Calculations on the orthorhombic Ca₂Ge (100)/tetragonal TeO₂ (101) interface with r²SCAN+rVV10 with HSE06 band edges yield a valence offset (film less substrate) of 1.63 eV and a conduction offset (film less substrate) of -1.80 eV.
With r²SCAN+rVV10 with HSE06 band edges, we obtain for Fm-3m Mg2Sn(111) on Pm-3m CsCl(110) a valence offset (film less substrate) of 5.09 eV and a conduction offset (film less substrate) of -1.45 eV.
Calculations on the orthorhombic SrGd₂O₄ (100)/hexagonal MoSe₂ (0001) interface with r²SCAN+rVV10 with HSE06 band edges (remark: 4f levels left out) yield a valence offset (film less substrate) of 0.127 eV and a conduction offset (film less substrate) of 3.81 eV.
Calculations on the tetragonal Pr₂O₂Te (101)/monoclinic HfSe₃ (101) interface with r²SCAN+rVV10 with HSE06 band edges (remark: 4f levels left out) yield a valence offset (film less substrate) of -0.10 eV and a conduction offset (film less substrate) of 1.32 eV.
Calculations on the cubic Gd₃Ga₅O₁₂ (110)/cubic InAs (110) interface with r²SCAN+rVV10 with HSE06 band edges (remark: 4f levels left out) yield a valence offset (film less substrate) of -2.30 eV and a conduction offset (film less substrate) of 2.61 eV.
Calculations on the orthorhombic BaBr₂ (101)/cubic Si (110) interface, coincidence cell 2 with r²SCAN+rVV10 with HSE06 band edges yield a valence offset (film less substrate) of -2.54 eV and a conduction offset (film less substrate) of 1.54 eV.
Calculations on the cubic Li₂Te (110)/half-Heusler YPtSb (100) interface, coincidence cell 3 with r²SCAN+rVV10 with HSE06 band edges yield a valence offset (film less substrate) of -1.98 eV and a conduction offset (film less substrate) of 0.298 eV.
With r²SCAN+rVV10 with HSE06 band edges, we obtain for the cubic K₂Se (111)/monoclinic Y₂Si₂O₇ (010) interface a valence offset (film less substrate) of 2.03 eV and a conduction offset (film less substrate) of -1.63 eV.
Calculations on the tetragonal ZrO₂ (001)/cubic TiNiSn (100) interface with r²SCAN+rVV10 with HSE06 band edges yield a valence offset (film less substrate) of -3.99 eV and a conduction offset (film less substrate) of 1.11 eV.
With r²SCAN+rVV10 with HSE06 band edges, we obtain for the orthorhombic Sr₂In₂O₅ (100)/cubic BaSnO₃ (100) interface a valence offset (film less substrate) of 2.43 eV and a conduction offset (film less substrate) of 2.15 eV.
Calculations on R3m InSe(0001) on Fm-3m CaS(100) with r²SCAN+rVV10 with HSE06 band edges yield a valence offset (film less substrate) of -0.133 eV and a conduction offset (film less substrate) of -2.40 eV.
With r²SCAN+rVV10 with HSE06 band edges, we obtain for the tetragonal NiF₂ (100)/tetragonal MnF₂ (101) interface a valence offset (film less substrate) of -1.38 eV and a conduction offset (film less substrate) of -0.207 eV.
Calculations on the tetragonal Ag₄SiO₄ (101)/hexagonal MgTe (10-10) interface with r²SCAN+rVV10 with HSE06 band edges yield a valence offset (film less substrate) of -0.16 eV and a conduction offset (film less substrate) of -1.48 eV.
Calculations on the cubic CuBr (110)/tetragonal InGaP₂ (100) [zincblende (110)] interface, coincidence cell 3 with r²SCAN+rVV10 with HSE06 band edges (remark: this method missed its lab check) yield a valence offset (film less substrate) of 0.18 eV and a conduction offset (film less substrate) of 0.59 eV.
With r²SCAN+rVV10 with HSE06 band edges, we obtain for the cubic Cu₃NbS₄ (110)/monoclinic PbTi₃O₇ (100) interface a valence offset (film less substrate) of 1.20 eV and a conduction offset (film less substrate) of 0.49 eV.
Calculations on the rhombohedral NaYS₂ (10-14)/1:2 ordered perovskite Ba₃MgNb₂O₉ (01-11) interface with r²SCAN+rVV10 with HSE06 band edges yield a valence offset (film less substrate) of 1.97 eV and a conduction offset (film less substrate) of 0.89 eV.
Calculations on the orthorhombic Rb₂Se₃ (010)/spinel Co₃O₄ (100) interface with r²SCAN+rVV10 with HSE06 band edges yield a valence offset (film less substrate) of 0.38 eV and a conduction offset (film less substrate) of -1.27 eV.
Calculations on the cubic Na₂S (111)/tetragonal BaS₃ (100) interface, coincidence cell 2 with r²SCAN+rVV10 with HSE06 band edges yield a valence offset (film less substrate) of 0.0981 eV and a conduction offset (film less substrate) of 1.23 eV.
Calculations on the cubic LiBr (100)/orthorhombic CoAsS (010) interface with r²SCAN+rVV10 with HSE06 band edges yield a valence offset (film less substrate) of -2.09 eV and a conduction offset (film less substrate) of 2.25 eV.
With r²SCAN+rVV10 with HSE06 band edges, we obtain for the tetragonal CuAlS₂ (110)/cubic K₂Se (110) interface a valence offset (film less substrate) of 0.83 eV and a conduction offset (film less substrate) of 1.01 eV.
With r²SCAN+rVV10 with HSE06 band edges, we obtain for the tetragonal PbTiO₃ (100)/cubic Ge (100) interface a valence offset (film less substrate) of -2.41 eV and a conduction offset (film less substrate) of -0.220 eV.
With r²SCAN+rVV10 with HSE06 band edges, we obtain for the orthorhombic BeSiN₂ (010)/rhombohedral AlF₃ (11-20) interface, coincidence cell 2 a valence offset (film less substrate) of 5.09 eV and a conduction offset (film less substrate) of 0.849 eV.
With r²SCAN+rVV10 with HSE06 band edges, we obtain for the cubic SrTiO₃ (100)/tetragonal AlGaAs₂ (100) [zincblende (110)] interface, coincidence cell 4 a valence offset (film less substrate) of -2.55 eV and a conduction offset (film less substrate) of -0.969 eV.
With r²SCAN+rVV10 with HSE06 band edges, we obtain for the cubic NaCl (110)/monoclinic Ga₂O₃ (100) interface a valence offset (film less substrate) of -0.340 eV and a conduction offset (film less substrate) of 2.18 eV.